DFT results

formula & symmetry & system & theory & remark & surface formation energy [J/m²] \\
\hline
PaB$_{2}$ & P6/mmm & (11-20) surface plane & DFT-PBE & - & 2.68 \\
TiGeSi & Imm2 & (010) surface plane, slab thickness = 3.5 Å & MACE-MPA-0 (machine-learned potential) & doubtful & 1.16 \\
ThNH & Pnma & (100) surface & r2SCAN+rVV10 & - & 1.35 \\
AuSc$_{2}$ & Pnma & (010) surface plane & DFT-r2SCAN & - & 1.51 \\